Computed values

- Hf₂SnB in P6₃/mmc: DFT (r2SCAN) (ρλ)_max (worst transport axis) 67.6 ×10⁻¹⁶ Ω m²
- Sr₂AuSn₃ in Cm: DFT (r2SCAN) (ρλ)_max (worst transport axis) 39.6 ×10⁻¹⁶ Ω m²
- Ba2Pd4GaSb3 in P-4m2: DFT (r2SCAN) (ρλ)_max (worst transport axis) 40.3 ×10⁻¹⁶ Ω m²
- CaBi2Cu2O4Te2 in I4/mmm: r2SCAN+rVV10 (ρλ)_max (worst transport axis) 111 ×10⁻¹⁶ Ω m²
- RuZnSn₄ in I4/mcm: DFT (r2SCAN) (ρλ)_max (worst transport axis) 66.7 ×10⁻¹⁶ Ω m²
- VCr₂C in Cmcm: DFT (r2SCAN) (ρλ)_max (worst transport axis) 15.8 ×10⁻¹⁶ Ω m²
- Li₆Pt₂Cu in R-3m: DFT (r2SCAN) (ρλ)_max (worst transport axis) 18.8 ×10⁻¹⁶ Ω m²
- La2Ir3CuAs4 in P-4m2: DFT (r2SCAN) (ρλ)_max (worst transport axis) 43.7 ×10⁻¹⁶ Ω m²
- V₃Fe₅ in Cmmm: DFT (r2SCAN) (ρλ)_max (worst transport axis) 13.3 ×10⁻¹⁶ Ω m², current spin polarisation P -16 %
- La₅RuSn₃ in P6₃/mcm: DFT (r2SCAN) (ρλ)_max (worst transport axis) 63.6 ×10⁻¹⁶ Ω m²
- RbCaMn2Br8 in P-3: r2SCAN+U+rVV10 (ρλ)_max (worst transport axis) 93.7 ×10⁻¹⁶ Ω m², current spin polarisation P 100 %
- Mg₃Cu₇Si₄ in C2/m: DFT (r2SCAN) (ρλ)_max (worst transport axis) 20.1 ×10⁻¹⁶ Ω m²
- Y₆PdTe₅ in C2/m: r2SCAN+rVV10 (ρλ)_max (worst transport axis) 74.7 ×10⁻¹⁶ Ω m²
- Ba2Pt2In in Immm: DFT (r2SCAN) (ρλ)_max (worst transport axis) 49.4 ×10⁻¹⁶ Ω m², current spin polarisation P -13 %
- Sc₅NpN₆ in C2/m: DFT (r2SCAN) (ρλ)_max (worst transport axis) 36.7 ×10⁻¹⁶ Ω m²
- CaSc₂Zn₉ in R-3m: DFT (r2SCAN) (ρλ)_max (worst transport axis) 16.2 ×10⁻¹⁶ Ω m²
- NiAu2Sn2 in I41/amd: DFT (r2SCAN) (ρλ)_max (worst transport axis) 14.7 ×10⁻¹⁶ Ω m²
- AcScZn2Al2 in P-3m1: DFT (r2SCAN) (ρλ)_max (worst transport axis) 45.1 ×10⁻¹⁶ Ω m², current spin polarisation P -11 %
- Ni₃InSn₅ in C2/m: DFT (r2SCAN) (ρλ)_max (worst transport axis) 24.4 ×10⁻¹⁶ Ω m²
- Ca₃PtCu₃ in C2/m: DFT (r2SCAN) (ρλ)_max (worst transport axis) 35.4 ×10⁻¹⁶ Ω m²
- Y₂Rh₅Ge₂Bi in P4/mbm: DFT (r2SCAN) (ρλ)_max (worst transport axis) 32.3 ×10⁻¹⁶ Ω m²
- AgIn4Sn4 in I-42m: DFT (r2SCAN) (ρλ)_max (worst transport axis) 12.8 ×10⁻¹⁶ Ω m²
- Y2AlGe2 in P4/mbm: DFT (r2SCAN) (ρλ)_max (worst transport axis) 26.3 ×10⁻¹⁶ Ω m²
- LaCo₂As₂ in I4/mmm: DFT (r2SCAN) (ρλ)_max (worst transport axis) 17.4 ×10⁻¹⁶ Ω m², current spin polarisation P 39 %
- Y₂Zr₃Rh₂ in C2/m: DFT (r2SCAN) (ρλ)_max (worst transport axis) 28.5 ×10⁻¹⁶ Ω m²
- Zr2BiP in R3m: DFT (r2SCAN) (ρλ)_max (worst transport axis) 165 ×10⁻¹⁶ Ω m²
- Mg4NiPt3 in I4/mmm: DFT (r2SCAN) (ρλ)_max (worst transport axis) 18.2 ×10⁻¹⁶ Ω m²
- Pd₆AuSb in P4/mmm: DFT (r2SCAN) (ρλ)_max (worst transport axis) 11.7 ×10⁻¹⁶ Ω m²
- VMn₂Co₃ in Cmmm: DFT (r2SCAN) (ρλ)_max (worst transport axis) 27.1 ×10⁻¹⁶ Ω m², current spin polarisation P 64 %
- Y5SnSe4 in I4/m: r2SCAN+rVV10 (ρλ)_max (worst transport axis) 20.9 ×10⁻¹⁶ Ω m²
- Cs₄K₃BaCl₈ in R-3m: r2SCAN+rVV10 (ρλ)_max (worst transport axis) 59.5 ×10⁻¹⁶ Ω m²
- LaNiRhGaAs in P4/nmm: DFT (r2SCAN) (ρλ)_max (worst transport axis) 15.5 ×10⁻¹⁶ Ω m²